According to r2SCAN and r2SCAN+rVV10, C12H14N4 in P-1 has a frequency of the highest polar LO mode of 3256 cm^-1.